Calculated properties

Cu37Ga9Si6 (10-11) surface (space group R3m)
functional: PBEsol
surface energy: 1.53 J/m²

La2In3Ge3 (space group Pmmm)
functional: r2SCAN
unscreened plasma energy of free electrons: 6.06 eV
least unscreened plasma energy over polarisations: 5.99 eV
lowest plasmon: 13.37 eV
plasmonic quality −ε1/ε2 at 633 nm: 0.81
sunlight absorbed by an opaque piece: 26 %
daylight through a 10 nm film: 21 %

ordered BaSe0.5S0.25Te0.25 (space group Pmmm)
functional: HSE06
density: 4.815 g/cm³
mean distance to the nearest neighbour: 3.281 Å
lattice constant a: 4.700 Å
lattice constant b: 6.718 Å
lattice constant c: 9.469 Å
mean distance from Se to its 6 nearest neighbours: 3.345 Å

KMgAs (space group P4/nmm)
functional: HSE06
calculated least direct gap: 1.98 eV

Pb2Se3 (space group R-3c), under biaxial strain of +1% in the (0001) plane, other dimensions fixed
functional: LDA
density of states within about 0.2 eV of the Fermi level: 0.910 states/eV per atom

PbH4 (space group I-43m)
functional: rev-vdW-DF2
mean electron mass: 3.15 electron masses

KI2 (space group I4/mmm)
functional: r2SCAN+rVV10 shifted to the HSE06 gap
refractive index at 589 nm (across c): 1.84
refractive index at 589 nm (along c): 7.73

V4MnFe (space group C2/m)
functional: r2SCAN
shear modulus: 82.0 GPa
Young's modulus: 194 GPa
Poisson ratio: 0.19
density: 6.80 g/cm³
hydrostatic bulk modulus: 102 GPa
universal anisotropy index: 0.18

LiPd2Al (space group I4/mmm)
functional: r2SCAN
calculated band gap: 0.00 eV

Ag2(SO4)F (space group C2)
functional: r2SCAN+rVV10
nearest neighbours (S–O): 1.48 Å
nearest neighbours (Ag–F): 2.13 Å

LaSc2Ag (space group P4/mmm)
functional: r2SCAN
mean Bader charge (La): -0.18 e
mean Bader charge (Sc): 1.00 e
mean Bader charge (Ag): -1.83 e

Mo2P4O15 (space group P21/c)
functional: r2SCAN+U
energy of formation: -2.28 eV per atom

alpha-manganese(IV) fluoride
functional: HSE06
sizes of the largest moments within atomic spheres (Mn): 2.41 μB

LuPdAl (space group P-62m)
functional: r2SCAN
remark: metallic, and in good metals electrons carry most of the heat
bulk over shear modulus: 3.83
longitudinal sound speed: 4.06 km/s
transverse sound speed: 1.79 km/s
mean sound speed: 2.02 km/s
Debye temperature: 226 K
minimum lattice thermal conductivity: 0.60 W/(m K)

Gd3Si5/silicon(111) contact
functional: r2SCAN
interface energy: 0.28 J/m²

Zr9S2(001) covered by palladium diantimonide (100)
functional: r2SCAN+rVV10
work of separation: 3.50 J/m²
shortest distance across: 2.73 Å
contact potential: 1.24 eV

TiInBi (space group Ima2)
functional: r2SCAN
sizes of spin moments (with spin-orbit coupling, Ti): 0.80 μB

zinc metagermanate ilmenite, T = 600 K
functional: r2SCAN
median free path (heat carriers): 16 nm
median speed (heat carriers): 3.7 km/s
median lifetime (heat carriers): 4.1 ps

Cs2PdF4 (space group P4/mmm)
functional: r2SCAN
field gradient Vzz (Cs): 6.32 ×10²¹ V/m²
field gradient's asymmetry (Cs): 0.20
quadrupole coupling size (Cs): 0.524 MHz
highest NQR line (Cs): 0.112 MHz
field gradient Vzz (F): 14.7 ×10²¹ V/m²
field gradient's asymmetry (F): 0.06

W2MoSe2S4 (space group P3m1)
functional: r2SCAN
refractive indices for light polarised (across c): 3.716
refractive indices for light polarised (along c): 2.259

palladium monosilicide (space group P63/mmc), at 3 GPa
functional: HSE06
density of states within about 0.2 eV of the Fermi level: 0.353 states/eV per atom
mean Fermi velocity: 9.591 10⁵ m/s

Cs2K2IrO4 (space group C2/m), 193Ir Mössbauer effect
functional: r2SCAN
isomer shift against Ir metal (Ir): 1.70 mm/s

LaNiCuGaSn (space group P4/nmm)
functional: r2SCAN
energy of formation: -0.52 eV per atom

Sr2Ag2NiO2Se2 (space group I4/mmm)
functional: r2SCAN
mean electron mass: 0.47 electron masses